## spinel MgY<sub>2</sub>Se<sub>4</sub>, (110) facet, top layer a half-occupied layer of YSe<sub>2</sub>, then YMgSe<sub>2</sub>
r2SCAN+rVV10 results
offset of occupied surface levels above the VB edge: 0.63 eV
half the trace of the surface stress tensor (tensile positive): -0.2 N/m

## RbVO(PO4) (space group P212121), (001) surface, ending in O over 2 O
r2SCAN+U results
offset of occupied surface levels above the VB edge: 0.11 eV
unoccupied surface-state position below the conduction band edge: 0.98 eV
half the trace of the surface stress tensor (tensile positive): -0.2 N/m

## ZnCaSi<sub>2</sub>O<sub>6</sub> clinopyroxene, (11-1) facet, top layer Si, then 2 O
DFT-r2SCAN results
offset of occupied surface levels above the VB edge: 0.19 eV
unoccupied surface-state position below the conduction band edge: 0.56 eV
half the trace of the surface stress tensor (tensile positive): -1.5 N/m

## NaPr2IrO6 (space group P21/c), (010) surface, ending in O over O
DFT-r2SCAN results
remark: 4f levels left out
offset of occupied surface levels above the VB edge: 0.13 eV
half the trace of the surface stress tensor (tensile positive): -0.3 N/m

## K4ThMo4O16 (space group I41/a), (101) surface, ending in O (out of KO) over K (out of KMo), Mo (out of KMo), 2 O, O, O, K (out of KO) and 2 O
DFT-r2SCAN results
offset of occupied surface levels above the VB edge: 0.47 eV
half the trace of the surface stress tensor (tensile positive): 0.1 N/m

## scottyite (Cu<sub>2</sub>BaSi<sub>2</sub>O<sub>7</sub>), (001) facet, top layer 2 O, then 2 Cu
DFT-r2SCAN results
offset of occupied surface levels above the VB edge: 0.22 eV
unoccupied surface-state position below the conduction band edge: 0.45 eV
half the trace of the surface stress tensor (tensile positive): -0.7 N/m

## RuYO<sub>4</sub> (space group P2<sub>1</sub>/c, No. 14), (001) facet, top layer RuO, then O
DFT-r2SCAN results
offset of occupied surface levels above the VB edge: 0.52 eV
half the trace of the surface stress tensor (tensile positive): 0.9 N/m

## RuSbS (space group P21/c), (010) surface, ending in SbS over Ru
DFT-r2SCAN results
offset of occupied surface levels above the VB edge: 0.43 eV
unoccupied surface-state position below the conduction band edge: 0.28 eV
half the trace of the surface stress tensor (tensile positive): 0.4 N/m

## Na2S2O6·2H2O (space group Pnma), (001) surface, ending in 2 H over O
DFT-r2SCAN results
offset of occupied surface levels above the VB edge: 0.28 eV
unoccupied surface-state position below the conduction band edge: 0.15 eV
half the trace of the surface stress tensor (tensile positive): 0.3 N/m

## barium tetrafluoroborate (space group C2/m, No. 12), (11-1) facet, top layer 2 F, then F
DFT-r2SCAN results
offset of occupied surface levels above the VB edge: 0.39 eV
half the trace of the surface stress tensor (tensile positive): 0.6 N/m

## thortveitite-type manganese(II) diarsenate, (010) facet, top layer Mn, then 2 O
r2SCAN+U results
offset of occupied surface levels above the VB edge: 0.22 eV
half the trace of the surface stress tensor (tensile positive): 0.9 N/m

## SrErCuS3 (space group Cmcm), (001) surface, ending in half a plane of SrCuS over S
DFT-r2SCAN results
remark: 4f levels left out
offset of occupied surface levels above the VB edge: 0.42 eV
half the trace of the surface stress tensor (tensile positive): -0.2 N/m

## Sr5Ga6O14 (space group P21/c), (001) surface, ending in half a plane of Sr over Sr
DFT-r2SCAN results
offset of occupied surface levels above the VB edge: 0.34 eV
half the trace of the surface stress tensor (tensile positive): -1.2 N/m

## Ag<sub>2</sub>BaS<sub>2</sub> (space group P-3m1, No. 164), (10-12) facet, top layer S, then Ag
DFT-r2SCAN results
offset of occupied surface levels above the VB edge: 0.23 eV
half the trace of the surface stress tensor (tensile positive): 0.2 N/m

## ordered Ga<sub>0.5</sub>Al<sub>1.5</sub>O<sub>3</sub> (space group R-3, No. 148), (10-11) facet, top layer AlO, then O and AlO
DFT-r2SCAN results
offset of occupied surface levels above the VB edge: 0.38 eV
unoccupied surface-state position below the conduction band edge: 1.22 eV
half the trace of the surface stress tensor (tensile positive): -0.4 N/m

## magnesium metavanadate (space group C2/c, No. 15), (11-1) facet, top layer O, then V
DFT-r2SCAN results
offset of occupied surface levels above the VB edge: 0.64 eV
half the trace of the surface stress tensor (tensile positive): -0.3 N/m

## CuCaF<sub>4</sub> (space group I4/mcm, No. 140), (001) facet, top layer a half-occupied layer of Cu, then 2 F
DFT-r2SCAN results
offset of occupied surface levels above the VB edge: 0.42 eV
half the trace of the surface stress tensor (tensile positive): -1.7 N/m

## AlMnF<sub>5</sub> (space group Cmcm, No. 63), (110) facet, top layer 2 F, then Al
r2SCAN+U results
offset of occupied surface levels above the VB edge: 0.22 eV
unoccupied surface-state position below the conduction band edge: 0.15 eV
half the trace of the surface stress tensor (tensile positive): 1.6 N/m

## WYO<sub>4</sub> (space group Cmmm, No. 65), (010) facet, top layer O, then YWO<sub>2</sub>
r2SCAN+U results
offset of occupied surface levels above the VB edge: 1.06 eV
unoccupied surface-state position below the conduction band edge: 0.14 eV
half the trace of the surface stress tensor (tensile positive): 1.5 N/m

## GaPdLiF<sub>6</sub> (space group P-31c, No. 163), (0001) facet, top layer a half-occupied layer of Pd, then 3 F
DFT-r2SCAN results
offset of occupied surface levels above the VB edge: 0.65 eV
unoccupied surface-state position below the conduction band edge: 0.12 eV
half the trace of the surface stress tensor (tensile positive): -0.9 N/m

## SrGa2O4 (space group P21/c), (010) surface, ending in O over 2 O
DFT-r2SCAN results
offset of occupied surface levels above the VB edge: 1.12 eV
half the trace of the surface stress tensor (tensile positive): -0.7 N/m

## double perovskite CrCa<sub>2</sub>SbO<sub>6</sub>, (10-1) facet, top layer 2 O, then O
r2SCAN+U results
offset of occupied surface levels above the VB edge: 0.37 eV
unoccupied surface-state position below the conduction band edge: 0.66 eV
half the trace of the surface stress tensor (tensile positive): 1.9 N/m

## AuLaO<sub>3</sub> (space group Pbcm, No. 57), (100) facet, top layer LaO<sub>2</sub>, then O
DFT-r2SCAN results
offset of occupied surface levels above the VB edge: 0.29 eV
unoccupied surface-state position below the conduction band edge: 0.21 eV
half the trace of the surface stress tensor (tensile positive): 0.0 N/m

## 4H-Ba<sub>0.5</sub>Sr<sub>0.5</sub>MnO<sub>3</sub>, (10-12) facet, top layer a half-occupied layer of O, then Mn
r2SCAN+U results
offset of occupied surface levels above the VB edge: 0.40 eV
unoccupied surface-state position below the conduction band edge: 0.36 eV
half the trace of the surface stress tensor (tensile positive): 0.5 N/m

## Sr<sub>3</sub>P<sub>4</sub> (space group Fdd2, No. 43), (010) facet, top layer SrP, then SrP<sub>2</sub>
r2SCAN+rVV10 results
offset of occupied surface levels above the VB edge: 0.12 eV
half the trace of the surface stress tensor (tensile positive): 0.9 N/m

## Ca<sub>2</sub>BaSe<sub>3</sub> (space group P-3m1, No. 164), (10-11) facet, top layer a half-occupied layer of Se, then Ca, Se and Ba
r2SCAN+rVV10 results
offset of occupied surface levels above the VB edge: 0.25 eV
half the trace of the surface stress tensor (tensile positive): 0.2 N/m